[r²SCAN] HfMo2Ga2 (space group P4/mbm): cell volume (Z = 2) = 161.7 Å³